We ran r²SCAN on ordered Cs0.75Na0.25Pb (Cmcm) and found that its calculated least direct gap with spin-orbit coupling is 0.91 eV. When RuAgZn2 (P4/mmm) is calculated with GGA-PBEsol, the density of states within about 0.2 eV of the Fermi level is 0.409 states/eV per atom, the mean Fermi velocity is 4.487 10⁵ m/s, the shear modulus (Hill average) is 69.38 GPa, the Young's modulus (Hill average) is 182.8 GPa, the elastic constant C11 is 266.5 GPa and the elastic constant C12 is 93.87 GPa. We ran r²SCAN on La3ScAl8 (R3m) (remark: metallic, and in good metals electrons carry most of the heat) and found that its bulk over shear modulus is 1.57, its longitudinal sound speed is 5.58 km/s, its transverse sound speed is 3.28 km/s, its mean sound speed is 3.63 km/s, its Debye temperature is 390 K and its minimum lattice thermal conductivity is 0.88 W/(m K). We ran r2SCAN, against HSE06's band edges on Li_Bi in BaBi2O6 (P-31m) and found that its defect's donor level, below the conduction-band bottom is 0.98 eV, its defect's acceptor level, above the valence-band top is 2.74 eV and its defect's deepest level, from the nearer band edge is 0.98 eV.